Simulation summary

F2HfK2S2 (space group C2/m, #12) | r2SCAN | conventional cell volume: 298.6 Å³ | number of formula units Z: 2
Al2Ga4PSb5 (space group P3m1, #156) | r2SCAN0 | conventional cell volume (Z = 1): 324.8 Å³
Ruddlesden-Popper Ba2O4Sn | r2SCAN | conventional cell volume: 230.3 Å³ | number of formula units Z: 2 | volume per atom: 16.45 Å³
GaSr3Zn3 (space group P-1, #2) | PET-MAD-S 1.6 (machine-learned potential) | conventional cell volume (Z = 2): 387.5 Å³ | volume per atom: 27.68 Å³
Zr6CuTe2 (space group P-62m) | r2SCAN | conventional cell volume: 193.7 Å³ | number of formula units Z: 1
LiO8V3 (space group P21/m, #11) | r2SCAN+rVV10 | conventional cell volume: 263.5 Å³ | number of formula units Z: 2
Ti2FeSi2 (space group C2/m) | r2SCAN+rVV10 | conventional cell volume: 277.2 Å³ | number of atoms in the cell: 20
FeSSi (space group P21/c, #14) | PBE | conventional cell volume (12 atoms): 158.5 Å³
Ir2Ni9Zn (space group P-3m1, #164) | r2SCAN | conventional cell volume (12 atoms): 137.6 Å³
Cd2Cs2O3 (space group C2/m, #12) | r2SCAN+rVV10 | conventional cell volume (28 atoms): 590.2 Å³ | volume per atom: 21.08 Å³
Ga8N5P3 (space group P3m1, #156) | PET-OMat-S (machine-learned potential) | conventional cell volume: 237.3 Å³ | number of atoms in the cell: 16
Mo3NbSe8 (space group Pmm2, #25) | PBE+D3(BJ) | conventional cell volume: 239.5 Å³ | number of atoms in the cell: 12